Calculated properties

r²SCAN+rVV10 with HSE06 band edges run on SiO2(001) [P4_12_12]/cubic C(100) stack finished: valence band offset ΔE_v (positive if lower in the substrate) = -2.91 eV, conduction band offset ΔE_c (positive if lower in the substrate) = -0.662 eV
r²SCAN+rVV10 run on hexagonal perovskite Ba3MgO9Sb2 finished: static ε_r = 16.2 [experiment: static permittivity 21.5 (ceramic, at 5.1 GHz)]
r2SCAN run on MgSe3Zn2 (Imm2) finished: shear elastic modulus = 24 GPa, elastic modulus (E) = 65 GPa
r2SCAN run on HfTi6In5 (Immm) finished: free-carrier plasma frequency = 1.62 eV, v_F,rms = 1.68 ×10⁵ m/s, ρλ = 34.6 ×10⁻¹⁶ Ω m², minimum plasma frequency = 1.49 eV, plasma frequency along the direction where it is highest = 1.69 eV, ρλ along the most favorable axis = 31.4 ×10⁻¹⁶ Ω m²
r²SCAN+rVV10 run on Cl8FPu2 (P-1) finished: theoretical smallest direct gap = 0.89 eV, theoretical E_g (with SOC) = 0.80 eV
r²SCAN+SOC run on Pd3SeTe3 (Cm) (remark: doubtful: it includes the strain energy of another functional's geometry) finished: formation energy = -0.33 eV atom⁻¹
r²SCAN + spin-orbit coupling run on FrNH2 (P21/m) finished: valence-band spin splitting = 0.00 meV, coefficient α of the SOC-induced valence-band spin splitting = 0.00 eV Å, spin-splitting energy ΔE (CB) = 0.00 meV, spin-splitting coefficient α_CB = 0.00 eV Å
r2SCAN run on Mg3NPt (Pm-3m) finished: formation energy = -0.73 eV atom⁻¹